Calculations on Heusler Co2FeGe (Fm-3m) with DFT-PBEsol yield a unit-cell volume (Z = 4) of 180.2 Å³.